[DFT-r2SCAN] ZrTi₂Ni (space group Cmcm, #63): volume-normalized absorption cross section of a small nanosphere in water (400–700 nm) = 12 μm²/μm³, volume-normalized absorption cross section of a small nanosphere in water (700–1350 nm) = 3.7 μm²/μm³
[r2SCAN+rVV10 with HSE06 band edges] I4/mmm Sm2O2Te(103) on P-4m2 AlInP2(100) [zincblende (110)] (remark: 4f levels left out): valence band discontinuity ΔEv (positive if higher in Sm₂O₂Te) = -0.22 eV, conduction band discontinuity ΔEc (positive if higher in Sm₂O₂Te) = -0.38 eV
[DFT-r2SCAN] Zr₁₂ZnAl₃ (space group P4/mmm, #123): volume per atom = 20.8 Å^3/atom
[DFT-r2SCAN] WMo₂O₈ (space group C2/m, #12) (remark: doubtful: it includes the strain energy of another functional's geometry): ΔEf = -2.10 eV per atom
[r2SCAN+rVV10] Tl₂ZrSe₃ (space group P2₁/m, #11): elastic constant C11 = 62.6 GPa, elastic constant C12 = 17.2 GPa, elastic constant C13 = 29.1 GPa, elastic constant C22 = 75.6 GPa, elastic constant C23 = 20.8 GPa, elastic constant C33 = 47.2 GPa
[DFT-r2SCAN] CsBaHfNbO₆ (space group F4̄3m, #216) (remark: without LO-TO splitting): highest phonon wavenumber at q = 0 (without LO–TO splitting) = 788 cm-1
[DFT-r2SCAN] YTa₇O₁₉ (space group P6̄c2, #188): density = 8.29 g/cc, E_hull (compound itself excluded from the hull) = -4 meV/atom, cohesion energy = 7.41 eV per atom
[r2SCAN+rVV10] (112̄1)-oriented Ga₄SbAs₃ surface (space group P3m1, #156): surface energy = 0.72 J/m²
[DFT-r2SCAN] Ta₅W₄Rh (space group P4/mmm, #123): Ta 5d partial density of states at the Fermi level per eV per Ta atom = 0.36, W 5d partial density of states at the Fermi level per eV per W atom = 0.50, Rh 4d partial density of states at the Fermi level per eV per Rh atom = 0.46
[r2SCAN+U] BaSrVF₆ (space group P3̄1c, #163): E_VBM − E_VBM(opposite spin) = 5.08 eV, CBM offset between the two spin channels = 0.17 eV
[DFT-r2SCAN] InNb2S4 (space group Imm2): color coordinate L* = 66, CIELAB red-green coordinate a* = 1, CIELAB b* (+ yellow, − blue) = -6, CIELAB chroma C* = 6
[DFT-r2SCAN] Y₂RhB₁₀ (space group Pbam, #55): Re(ε) at 633 nm = 8.5, imaginary part of the dielectric function at 633 nm = 12
[r2SCAN+rVV10] Ba₂MgAs₂ (space group Cmc2₁, #36): vibrational free energy F_vib at T = 50 K = 23 meV/atom, vibrational free energy F_vib at T = 100 K = 17 meV/atom, vibrational free energy F_vib at T = 200 K = -8 meV/atom, vibrational free energy F_vib at T = 298 K = -44 meV/atom, vibrational free energy F_vib at T = 600 K = -200 meV/atom, vibrational free energy F_vib at T = 1000 K = -466 meV/atom
[r2SCAN + SOC] C₃H₁₁AlOSi (space group C2/c, #15), electrons: thermopower S with 1e+18 carriers/cm³ at 600 K = -598 uV/K, thermopower S with 1e+19 carriers/cm³ at 600 K = -400 uV/K, thermopower S with 1e+20 carriers/cm³ at 600 K = -210 uV/K, thermopower S with 1e+21 carriers/cm³ at 600 K = -47 uV/K
[DFT-r2SCAN] Pb6CdSe7 (space group I4/mmm): lowest zone-centre optic mode frequency (negative when imaginary) = -52.64 cm-1
[DFT-r2SCAN] Ta₂Ir₂InSb (space group I4̄2d, #122): volume per atom = 19.8 Å^3/atom